1. ZnTe (zinc telluride) (space group P63mc, hexagonal), started as P63mc (form 2): DFT (PBEsol) ΔE relative to P63mc (form 1) 0.190 meV atom⁻¹